Computed values

| Compound | Symmetry | System | Functional | Remark | Result |
|---|---|---|---|---|---|
| Ag2Au2AsF (010) | #43 | film thickness 7.1 Å | GGA-PBEsol | - | surface formation energy 0.2 J/m^2 |
| YOF(0001) (rhombohedral oxyfluoride type)–RuAl(110) interface | - | - | r²SCAN+rVV10 | this method failed a lab check: a work of adhesion's change between two substrates | work of separation 0.48 J/m^2; W_adh (upper limit 2 × metal surface energy) 0.48 J/m^2; Young's contact angle 145 degrees |